DFT results

## Ca<sub>2</sub>Sb (P4/nmm)
r2SCAN+rVV10 results
mean Bader charge (Ca): 1.26 e
mean Bader charge (Sb): -2.25 e

## Mg<sub>9</sub>Pd<sub>4</sub>Y<sub>11</sub> (Cmmm)
r2SCAN results
mean Bader charge (Y): 1.21 e
mean Bader charge (Pd): -2.75 e

## C<sub>10</sub>H<sub>14</sub>CoN<sub>4</sub>O<sub>8</sub> (P-1)
r2SCAN+rVV10 results
mean Bader charge (Co): 1.42 e
mean Bader charge (C): 0.81 e
mean Bader charge (O): -1.26 e
mean Bader charge (N): -1.33 e
mean Bader charge (H): 0.42 e

## orthorhombic CoNdO<sub>3</sub>
r2SCAN+U results
mean Bader charge (Nd): 2.21 e
mean Bader charge (Co): 1.51 e
mean Bader charge (O): -1.24 e